First-principles data

Compound  Symmetry  Functional  Real permittivity ε′ at 633 nm  ε2 at 633 nm
AgAu3Zn2  Cmmm, no. 65  DFT-r2SCAN  -18  7.4